r2SCAN predicts that Na2ZrGe2O7 (space group P-1) has a highest phonon frequency of 957 cm-1, a highest longitudinal phonon frequency at gamma of 957 cm-1, a mean phonon frequency of 359 cm-1, a Debye temperature of the mean phonon frequency of 688 K, a widest phonon gap of 115 cm-1 and a zero point energy of 66.7 meV/atom.
r2SCAN predicts that Cd1 Cl2 O1 Pb1 (space group P2<sub>1</sub>/c) has a highest phonon frequency of 505 cm-1, a highest longitudinal phonon frequency at gamma of 505 cm-1, a mean phonon frequency of 172 cm-1, a Debye temperature of the mean phonon frequency of 331 K, a widest phonon gap of 62 cm-1 and a zero point energy of 32.1 meV/atom.
r²SCAN+rVV10 predicts that ZnAu2GeTe4 (space group I-42m) (remark: has imaginary modes; may be too low, without LO-TO splitting) has a highest phonon frequency of 216 cm-1.
r2SCAN gives L10 MnPd (space group P4/mmm) a highest phonon frequency of 242 cm-1, a mean phonon frequency of 163 cm-1, a Debye temperature of the mean phonon frequency of 312 K, a widest phonon gap of 0 cm-1, a zero point energy of 30.2 meV/atom and an isochoric specific heat at 298 K of 0.293 J/(g K).
r2SCAN predicts that Ba4 F6 O1 (space group P4<sub>2</sub>/nmc) has a highest phonon frequency of 401 cm-1, a highest longitudinal phonon frequency at gamma of 401 cm-1, a mean phonon frequency of 180 cm-1, a Debye temperature of the mean phonon frequency of 345 K, a widest phonon gap of 44 cm-1 and a zero point energy of 33.4 meV/atom.
r²SCAN+U predicts that Cs2 F6 V1 (space group Cmcm) has a highest phonon frequency of 695 cm-1, a highest longitudinal phonon frequency at gamma of 695 cm-1, a mean phonon frequency of 231 cm-1, a Debye temperature of the mean phonon frequency of 444 K, a widest phonon gap of 131 cm-1 and a zero point energy of 43.0 meV/atom.
r2SCAN gives alpha-titanium a highest phonon frequency of 292 cm-1, a mean phonon frequency of 190 cm-1, a Debye temperature of the mean phonon frequency of 365 K, a widest phonon gap of 0 cm-1, a zero point energy of 35.4 meV/atom and an isochoric specific heat at 298 K of 0.483 J/(g K). As measured, it has a Debye temperature of 430 K (hcp).
r²SCAN+rVV10 predicts that Hf2 La2 O5 Te2 (space group I4/mmm) has a highest phonon frequency of 966 cm-1, a highest longitudinal phonon frequency at gamma of 966 cm-1, a mean phonon frequency of 252 cm-1, a Debye temperature of the mean phonon frequency of 484 K, a widest phonon gap of 113 cm-1 and a zero point energy of 46.9 meV/atom.